HgSe$_{2}$Ta in No. 187 / r2SCAN+rVV10 / unit-cell volume (4 atoms): 96.32 Å³
Cl$_{16}$Hg$_{3}$Tl$_{10}$ in No. 87 / r2SCAN+rVV10 / unit cell volume (58 atoms): 1635 Å³
AlNi$_{3}$Zn$_{2}$ in No. 65 / SOGGA / unit cell volume: 137.9 Å³ / number of formula units Z: 2 / volume per atom: 11.49 Å³
CdO$_{2}$Sn in No. 99 / rev-vdW-DF2 / unit cell volume (4 atoms): 69.63 Å³
CuN$_{3}$Zr$_{2}$ in No. 166 / DFT (r2SCAN) / unit cell volume (hexagonal axes, Z = 3): 238.1 Å³ / volume per atom: 13.23 Å³
Br$_{3}$ClGeTl$_{2}$ in No. 71 / BEEF-vdW / cell volume V: 507.8 Å³ / number of atoms in the cell: 14
Mn7S2Te5 in R3m / MACE-MPA-0 (machine-learned potential) / cell volume (hexagonal axes): 1255 Å³ / number of atoms in the cell: 42
FeO$_{2}$SSr in No. 123 / PET-OMat-S (machine-learned potential) / unit-cell volume: 77.46 Å³ / number of atoms in the cell: 5 / volume per atom: 15.49 Å³
potassium tungstate in No. 12 / rev-vdW-DF2 / unit cell volume (Z = 4): 511.8 Å³
Cu$_{2}$GaInSe$_{4}$ in No. 82 / DFT (PBEsol) / conventional cell volume: 364.1 Å³ / number of formula units Z: 2 / volume per atom: 22.75 Å³
RhIr2Te6 in C2/m / DFT (PBEsol) / unit cell volume: 422.9 Å³ / number of atoms in the cell: 18 / volume per atom: 23.50 Å³
B20 cobalt monogermanide in No. 198 / DFT (r2SCAN) / cell volume: 96.19 Å³ / number of formula units Z: 4 / volume per atom: 12.02 Å³
Cd$_{4}$Hg$_{6}$S$_{3}$Se$_{6}$Te in No. 6 / DFT (PBEsol) / volume of the unit cell (20 atoms): 563.2 Å³
O$_{8}$Si$_{3}$Ti in No. 65 / PET-MAD-S 1.6 (machine-learned potential) / cell volume (24 atoms): 202.0 Å³
AsGa$_{2}$InLi$_{2}$Si$_{2}$ in No. 156 / r2SCAN+rVV10 / volume of the conventional unit cell: 155.5 Å³ / number of formula units Z: 1
AlGa$_{3}$In$_{2}$Zn$_{2}$ in No. 71 / r2SCAN+SOC / cell volume V (16 atoms): 300.2 Å³ / volume per atom: 18.76 Å³
Re$_{3}$Si in No. 225 / HISS / unit cell volume (Z = 4): 219.7 Å³
GdO$_{16}$ReZr$_{6}$ in No. 97 / DFT (r2SCAN) / cell volume (Z = 2): 539.5 Å³
Rb4Pb9 in P21/m / DFT (r2SCAN) / cell volume: 2209 Å³ / number of atoms in the cell: 52
BiTeCl in P63mc / DFT (LDA) / volume of the conventional unit cell: 186.8 Å³ / number of atoms in the cell: 6
Bi$_{3}$PSn$_{2}$Zn$_{2}$ in No. 5 / PET-OMAD-S (machine-learned potential) / unit cell volume: 487.1 Å³ / number of atoms in the cell: 16
NpO$_{6}$PdSr in No. 163 / DFT (r2SCAN) / cell volume V: 268.7 Å³ / number of atoms in the cell: 18
Ra2BiPaO6 in R-3 / hybrid DFT (HSE06) / volume of the conventional unit cell (hexagonal axes): 537.0 Å³ / number of formula units Z: 3 / volume per atom: 17.90 Å³
AlGa$_{2}$N$_{4}$Y in No. 25 / HISS / unit cell volume: 98.52 Å³ / number of atoms in the cell: 8